Simulation summary

LiC (011)/GaSb (110) interface by r²SCAN+rVV10 => interface separation energy 0.327 J/m2, smallest cross-interface atomic separation 2.03 angstrom, interface dipole barrier -1.49 eV